First-principles data

| Compound | Symmetry | System | Functional | Remark | Result | measured |
|---|---|---|---|---|---|---|
| amorphous Al₀.₅₇Si₀.₄₃O₀.₈₇₅N₀.₅₆ | - | - | DFT (r2SCAN) | a learned potential made the glass | formation energy per atom -2.235 eV atom⁻¹ | - |
| Cu₂HgSiSe₃S(110) slab | Cm | - | r2SCAN+rVV10 | about 0.4 eV more on a face of like energy; a learned potential puts a cut that couldn't be used 0.11 J/m² lower | surface electron affinity (semilocal DFT) 4.50 eV; depth of the valence band maximum below the vacuum level in semilocal DFT 4.88 eV | - |
| Fr2GaAlSe4 | C2 | - | hybrid DFT (HSE06) | - | computed smallest direct gap 3.46 eV; computed band gap with SOC 3.43 eV; computed minimum direct band gap with spin-orbit coupling 3.45 eV | - |
| Cu₂MnSnTeSe₃ | Cm | - | r2SCAN+rVV10 | - | G 20.6 GPa; elastic modulus (E) 55.3 GPa; Poisson's coefficient ν 0.35; calculated density 5.61 g cm⁻³; B 59.9 GPa; elastic anisotropy index Aᵁ 0.95 | - |
| SrB₂S₄ | R3̄ | - | DFT (r2SCAN) | - | effective mass of electrons 1.70 m₀ | - |
| 2H-SrNiO₃ | - | Sr 3d XPS peak, reference: strontium, in space group 225 | DFT (r2SCAN) | - | EB referred to the valence-band maximum (VBM) 131.71 eV; core-level shift (CLS) -2.49 eV; core-level shift excluding final-state screening -4.10 eV; final-state part of the XPS binding energy shift 1.61 eV | - |
| Fe2P-type Pd₂Ge | - | - | hybrid DFT (HSE06) | - | enthalpy of formation -0.7 eV atom⁻¹ | - |
| Mg2GaSi | Amm2 | - | DFT (r2SCAN) | - | N(E) within ~0.2 eV of EF 0.166 states/eV per atom; Fermi velocity averaged over the Fermi surface 9.800 10⁵ m/s; direction-averaged Drude plasma frequency 4.825 eV; direction-averaged resistivity scaling figure of merit (ρ0λ) 22.81 10⁻¹⁶ Ω m² | - |
| CsHgSbCl6 | P312 | - | r2SCAN+rVV10 | - | computed Eg 2.8 eV | - |
| amorphous TeO2 | - | H on O's site | hybrid DFT (HSE06) | this method failed its lab check; a learned potential made the glass | standard deviation of the (+1/0) trap level above EV among sites 0.23 eV; standard deviation of the (0/-1) trap level above EV among sites 0.52 eV; standard deviation of the (+1/-1) trap level above EV among sites 0.31 eV | - |
| Tl₃YI₆ | C2 | - | r2SCAN+rVV10 | - | density of states effective mass for electrons 0.61 m₀; effective conduction band density of states (300 K) 1.2e+19 cm^-3; energy separation to the next conduction band 0.30 eV; valence-band hole effective mass 0.68 m₀; hole DOS effective mass 0.69 m₀; effective density of states in the valence band at 300 K 1.4e+19 cm^-3 | - |
| Ta5Nb2W5 | C2/m | - | DFT (r2SCAN) | metallic, and in good metals electrons carry most of the heat | K/G 3.57; vl 4.50 km s⁻¹; shear sound velocity 2.04 km s⁻¹; Debye velocity 2.29 km s⁻¹; Debye temperature 266 K; κph,min 0.72 W/mK | - |
| amorphous 61Al₂O₃–39B₂O₃ (mol%) | - | - | r2SCAN+rVV10 | a learned potential made the glass; this method failed its lab check; its conductivities tend to be low | AF thermal conductivity at 300 K 1.03 W/mK; thermal diffusivity coefficient at 300 K 0.472 mm²/s | - |
| CaCu5-type YCo₅ | - | - | DFT (r2SCAN) | - | calculated density 7.71 g cm⁻³; energy above the convex hull of competing phases 24 meV/atom; crystal binding energy relative to isolated atoms 4.70 eV atom⁻¹ | density = 7.6 g/cm³ (X-ray density) |
| La7Tl | Fm-3m | - | mBEEF | - | N(E) within ~0.2 eV of EF 1.326 states/eV per atom | - |
| Ba₄InSbO₈ | Cmmm | conduction electrons | r2SCAN with spin–orbit coupling | - | Seebeck coefficient α for a doping density of 1e+18/cm³ at 300 K -381 uV/K; Seebeck coefficient α for a doping density of 1e+19/cm³ at 300 K -192 uV/K; Seebeck coefficient α for a doping density of 1e+20/cm³ at 300 K -59 uV/K | - |